Task: estimate the r²SCANh result for Cu₃Se₂Tl (space group C2/m).
Answer: total magnetic moment per formula unit 0.00 μB

Task: estimate the r²SCAN result for Sc2Ti2O7 (space group C2/m).
Answer: magnetic moment 0.00 μB per formula unit

Q: What does LDA (VWN) give for PuTe (space group Pm-3m)?
A: The total spin moment is 5.85 μB/formula unit.

Task: estimate the rev-vdW-DF2 result for As₄GeTe₇ (space group P3̄m1).
Answer: net magnetic moment per formula unit 0.00 μB

Q: What does r²SCAN give for CuF₁₁NaZr₂ (space group P1̄)?
A: The net magnetic moment is 1.00 μB per formula unit.

Q: What does GGA-PBE give for Al₈V₄Y (space group I4/mmm)?
A: The total magnetic moment is 0.00 μB/formula unit.

Q: What does r²SCAN give for Ni₅P₃Y (space group Cmcm)?
A: The net magnetic moment per formula unit is 0.00 μB.

Task: estimate the r²SCAN result for BiCuO₆Te (space group Pc).
Answer: magnetic moment per formula unit 0.00 μB

Q: What does HSEsol give for Sr2ZnWO6 (space group I4/m)?
A: The net moment is 0.00 μB per formula unit.

Q: What does r²SCAN give for YMgGe (space group P-62m)?
A: The magnetic moment is 0.92 μB per formula unit.

Q: What does r²SCAN+rVV10 give for PtSc2S4 (space group P4/ncc)?
A: The total magnetic moment is 0.00 μB per formula unit.

Task: estimate the GGA-PBE result for FePt (space group Pm3̄m) (remark: not the ground state).
Answer: net magnetic moment 3.40 μB/formula unit

Q: What does BEEF-vdW give for Pt2Rh3Au4 (space group Fmm2) (remark: another spin order may be lower)?
A: The total spin moment per formula unit is 2.97 μB.

Q: What does r²SCANh give for tetragonal TlInTe2 (space group I4/mcm)?
A: The magnetic moment is 0.00 μB per formula unit.

Task: estimate the HSE result for CoCuTa₁₀ (space group C2/m) (remark: another spin order may be lower).
Answer: net magnetic moment 0.91 μB per formula unit

Q: What does r²SCAN give for Sn₅Y₃ (space group Fdd2)?
A: The total magnetic moment per formula unit is 0.00 μB.

Task: estimate the GGA-PBE result for MoCrGe2S2 (space group P2/m) (remark: not the ground state).
Answer: magnetic moment 1.08 μB/formula unit

Q: What does r²SCAN give for BrLi₃S₃Ti (space group R3m)?
A: The net magnetic moment is 0.00 μB/formula unit.

Q: What does AM05 give for CrTaO4 (space group Pmn21) (remark: another spin order may be lower)?
A: The total magnetic moment is 2.98 μB per formula unit.

Q: What does r²SCAN give for Cr₄PdV₅ (space group P4/mmm)?
A: The total spin moment per formula unit is 0.33 μB.

Q: What does r²SCAN+rVV10 give for BiIn3Te6 (space group P-31c)?
A: The total magnetic moment per formula unit is 0.00 μB.

Q: What does r²SCAN give for BaCuN (space group C2/c)?
A: The net moment is 0.00 μB per formula unit.

Task: estimate the r²SCAN+rVV10 result for La₃Si₂Zn (space group Pnma).
Answer: total spin moment 0.94 μB per formula unit

Task: estimate the r²SCAN result for Al₅NiY (space group P4/mmm).
Answer: net moment 0.00 μB/formula unit

Q: What does r²SCAN give for MnS (space group P6₃mc) (remark: not the ground state)?
A: The net moment per formula unit is 5.0 μB.

Q: What does r²SCAN+U give for LiFeMoO4 (space group Imma)?
A: The net moment per formula unit is 3.00 μB.

Task: estimate the r²SCAN+rVV10 result for Cu2ZnGeO4 (space group Pmn21).
Answer: total magnetic moment 0.00 μB/formula unit

Task: estimate the TASK result for As₂ScSm (space group R3̄m) (remark: another spin order may be lower).
Answer: total spin moment per formula unit 5.22 μB

Task: estimate the r²SCAN result for AsCoMn (space group P6̄2m).
Answer: total magnetic moment 4.31 μB per formula unit

Q: What does r²SCAN+rVV10 give for As₄GeSn₂ (space group P6₃/mmc)?
A: The net moment is 0.00 μB/formula unit.

Q: What does PBE+U give for Cs6TiVO7 (space group Pc) (remark: another spin order may be lower)?
A: The net moment per formula unit is 1.01 μB.

Task: estimate the r²SCAN+rVV10 result for Pd₂S (space group P4̄2₁c).
Answer: magnetic moment 0.00 μB/formula unit